Calculated properties

Ba2GeO4 [#14], substitutional Cl impurity at the O site, reduced coordinates (0.3, 0.51, 0.07), position 4e / HSE06 / charge-state transition level (+1/-1) referenced to the VBM 4.17 eV / charge-state transition level (+1/-1) under the CBM 1.66 eV
Rh3MnSr2Ge4 [#115] / r2SCAN / minimum Rh–Ge interatomic distance 2.49 Å / minimum Mn–Ge interatomic distance 2.53 Å / minimum Sr–Ge interatomic distance 3.29 Å
MnMg4O5 [#12], (31-2) facet, outermost layer MnMg4O5, subsurface MnMg4O5 / r2SCAN+U / surface energy σ 1.00 J/m²
Cu2CdSiSSe3 [Cm] / HSE06 / formation energy -0.56 eV per atom